Zr4AlSi [I422] by r2SCAN => ε2^inter(0.5 eV) 69, ε2^inter(0.75 eV) 42, ε2^inter(1 eV) 33, ε2^inter(1.25 eV) 23, ε2^inter(1.5 eV) 19, ε2^inter(2 eV) 17
Ca2PdPt3As4 [P-4m2] by r2SCAN => ε2^inter(0.5 eV) 59, ε2^inter(0.75 eV) 39, ε2^inter(1 eV) 31, ε2^inter(1.25 eV) 28, ε2^inter(1.5 eV) 26, ε2^inter(2 eV) 9.1
WPt9Cu2 [P4/mmm] by r2SCAN => ε2^inter(0.5 eV) 102, ε2^inter(0.75 eV) 74, ε2^inter(1 eV) 63, ε2^inter(1.25 eV) 52, ε2^inter(1.5 eV) 63, ε2^inter(2 eV) 32
Ce2MgNi2 [P4/mbm] by r2SCAN => ε2^inter(3 eV) 16, ε2^inter(5 eV) 5.9
NaCl-type americium monosulfide by r2SCAN => ε2^inter(3 eV) 3.6, ε2^inter(5 eV) 4.2
CaCu2In9 [I41/amd] by r2SCAN => ε2^inter(3 eV) 9.1, ε2^inter(5 eV) 2.3
Zr6Ru5Cu [Immm] by r2SCAN => ε2^inter(3 eV) 19, ε2^inter(5 eV) 14
Ba2Ge3 [Imm2] by r2SCAN => ε2^inter(3 eV) 12, ε2^inter(5 eV) 6.7
Y2Rh2Si3 [Cmcm] by r2SCAN => ε2^inter(3 eV) 13, ε2^inter(5 eV) 9.8
HfPt2Zn [Fm-3m] by r2SCAN => ε2^inter(0.5 eV) 98, ε2^inter(0.75 eV) 70, ε2^inter(1 eV) 38, ε2^inter(1.25 eV) 13, ε2^inter(1.5 eV) 6.9, ε2^inter(2 eV) 3.5
Mg2Cu2Zn [Immm] by r2SCAN => ε2^inter(3 eV) 6.7, ε2^inter(5 eV) 3.0
Mg2IrAl3 [R-3m] by r2SCAN => ε2^inter(3 eV) 14, ε2^inter(5 eV) 7.5
Ir3In7 [Im-3m] by r2SCAN => ε2^inter(0.5 eV) 106, ε2^inter(0.75 eV) 52, ε2^inter(1 eV) 24, ε2^inter(1.25 eV) 13, ε2^inter(1.5 eV) 11, ε2^inter(2 eV) 12
Hf2ZrPtAu2Al3 [Amm2] by r2SCAN => ε2^inter(0.5 eV) 23, ε2^inter(0.75 eV) 34, ε2^inter(1 eV) 32, ε2^inter(1.25 eV) 30, ε2^inter(1.5 eV) 28, ε2^inter(2 eV) 21
La4BiTe3 [I4/mmm] by r2SCAN+rVV10 => ε2^inter(0.5 eV) 5.9, ε2^inter(0.75 eV) 1.9, ε2^inter(1 eV) 1.4, ε2^inter(1.25 eV) 1.8, ε2^inter(1.5 eV) 2.1, ε2^inter(2 eV) 4.9
Cu2AuZn2 [P4/mbm] by r2SCAN => ε2^inter(0.5 eV) 56, ε2^inter(0.75 eV) 52, ε2^inter(1 eV) 37, ε2^inter(1.25 eV) 25, ε2^inter(1.5 eV) 15, ε2^inter(2 eV) 20